Calculated properties

| Formula | Symmetry | Method | Result |
|---|---|---|---|
| tetragonal Zn$_{2}$OSe | #122 | r2SCAN meta-GGA | 298 K rms displacement ⟨u_c²⟩^(1/2) of zinc atoms 0.096 Å; u$_{rms}$,⊥c(Zn, 298 K) 0.099 Å; 298 K rms displacement ⟨u_c²⟩^(1/2) of oxygen atoms 0.084 Å; u$_{rms}$,⊥c(O, 298 K) 0.086 Å; 298 K rms displacement ⟨u_c²⟩^(1/2) of selenium atoms 0.090 Å; u$_{rms}$,⊥c(Se, 298 K) 0.088 Å |
| Sr2MnGe2O7 | P-421m | r2SCAN+U | 298 K rms displacement ⟨u_c²⟩^(1/2) of strontium atoms 0.100 Å; u$_{rms}$,⊥c(Sr, 298 K) 0.114 Å; 298 K rms displacement ⟨u_c²⟩^(1/2) of manganese atoms 0.107 Å; u$_{rms}$,⊥c(Mn, 298 K) 0.091 Å; 298 K rms displacement ⟨u_c²⟩^(1/2) of germanium atoms 0.077 Å; u$_{rms}$,⊥c(Ge, 298 K) 0.088 Å |
| orthorhombic SrLaON | #51 | r2SCAN meta-GGA | u$_{rms}$(O) along a at 298 K 0.094 Å; root-mean-square displacement of oxygen atoms along b at 298 K 0.101 Å; 298 K rms displacement ⟨u_c²⟩^(1/2) of oxygen atoms 0.105 Å; u$_{rms}$(N) along a at 298 K 0.099 Å; root-mean-square displacement of nitrogen atoms along b at 298 K 0.098 Å; 298 K rms displacement ⟨u_c²⟩^(1/2) of nitrogen atoms 0.103 Å |
| orthorhombic MgTiN$_{2}$ | #62 | r2SCAN meta-GGA | u$_{rms}$(N) along a at 298 K 0.069 Å; root-mean-square displacement of nitrogen atoms along b at 298 K 0.063 Å; 298 K rms displacement ⟨u_c²⟩^(1/2) of nitrogen atoms 0.068 Å |
| monoclinic (VO)$_{2}$F$_{4}$·3H$_{2}$O | #15 | r2SCAN+U+rVV10 | u$_{rms}$(V) along a at 298 K 0.103 Å; root-mean-square displacement of vanadium atoms along b at 298 K 0.091 Å; 298 K rms displacement ⟨u_c²⟩^(1/2) of vanadium atoms 0.087 Å; u$_{rms}$(O) along a at 298 K 0.128 Å; root-mean-square displacement of oxygen atoms along b at 298 K 0.123 Å; 298 K rms displacement ⟨u_c²⟩^(1/2) of oxygen atoms 0.135 Å |
| rhombohedral SrNi$_{2}$(AsO$_{4}$)$_{2}$ | #148 | r2SCAN+U | 298 K rms displacement ⟨u_c²⟩^(1/2) of strontium atoms 0.121 Å; u$_{rms}$,⊥c(Sr, 298 K) 0.138 Å; 298 K rms displacement ⟨u_c²⟩^(1/2) of nickel atoms 0.087 Å; u$_{rms}$,⊥c(Ni, 298 K) 0.066 Å; 298 K rms displacement ⟨u_c²⟩^(1/2) of arsenic atoms 0.076 Å; u$_{rms}$,⊥c(As, 298 K) 0.066 Å |
| orthorhombic La$_{2}$Fe$_{2}$S$_{5}$ | #36 | r2SCAN meta-GGA | u$_{rms}$(La) along a at 298 K 0.075 Å; root-mean-square displacement of lanthanum atoms along b at 298 K 0.088 Å; 298 K rms displacement ⟨u_c²⟩^(1/2) of lanthanum atoms 0.092 Å; u$_{rms}$(Fe) along a at 298 K 0.106 Å; root-mean-square displacement of iron atoms along b at 298 K 0.108 Å; 298 K rms displacement ⟨u_c²⟩^(1/2) of iron atoms 0.117 Å |
| groatite (NaCaMn$_{2}$(HPO$_{4}$)$_{2}$(PO$_{4}$)) | - | r2SCAN+U | u$_{rms}$(P) along a at 298 K 0.074 Å; root-mean-square displacement of phosphorus atoms along b at 298 K 0.071 Å; 298 K rms displacement ⟨u_c²⟩^(1/2) of phosphorus atoms 0.074 Å; u$_{rms}$(O) along a at 298 K 0.094 Å; root-mean-square displacement of oxygen atoms along b at 298 K 0.094 Å; 298 K rms displacement ⟨u_c²⟩^(1/2) of oxygen atoms 0.105 Å |
| monoclinic SmZrF$_{7}$ | #14 | r2SCAN meta-GGA | u$_{rms}$(Sm) along a at 298 K 0.075 Å; root-mean-square displacement of samarium atoms along b at 298 K 0.078 Å; 298 K rms displacement ⟨u_c²⟩^(1/2) of samarium atoms 0.079 Å; u$_{rms}$(Zr) along a at 298 K 0.079 Å; root-mean-square displacement of zirconium atoms along b at 298 K 0.081 Å; 298 K rms displacement ⟨u_c²⟩^(1/2) of zirconium atoms 0.076 Å |
| orthorhombic Zn$_{3}$WN$_{4}$ | #31 | r2SCAN meta-GGA | u$_{rms}$(Zn) along a at 298 K 0.078 Å; root-mean-square displacement of zinc atoms along b at 298 K 0.078 Å; 298 K rms displacement ⟨u_c²⟩^(1/2) of zinc atoms 0.079 Å; u$_{rms}$(W) along a at 298 K 0.055 Å; root-mean-square displacement of tungsten atoms along b at 298 K 0.055 Å; 298 K rms displacement ⟨u_c²⟩^(1/2) of tungsten atoms 0.058 Å |
| monoclinic Ba$_{3}$Sr$_{2}$CaTe$_{6}$ | #12 | r2SCAN+rVV10 | u$_{rms}$(Ca) along a at 298 K 0.117 Å; root-mean-square displacement of calcium atoms along b at 298 K 0.122 Å; 298 K rms displacement ⟨u_c²⟩^(1/2) of calcium atoms 0.119 Å; u$_{rms}$(Te) along a at 298 K 0.109 Å; root-mean-square displacement of tellurium atoms along b at 298 K 0.108 Å; 298 K rms displacement ⟨u_c²⟩^(1/2) of tellurium atoms 0.108 Å |
| hexagonal Cs$_{3}$Mo$_{2}$O$_{6}$F$_{3}$ | #194 | r2SCAN meta-GGA | 298 K rms displacement ⟨u_c²⟩^(1/2) of fluorine atoms 0.134 Å; u$_{rms}$,⊥c(F, 298 K) 0.135 Å |